First-principles data

At the DFT-HSE06 level, BaSr3Mg2As3P [Cm] (remark: doubtful: it includes the strain energy of another functional's geometry) shows a ΔE_mix vs. Cm BaSr3Mg2As4 and Cm BaSr3Mg2P4 of -2.926 meV per atom.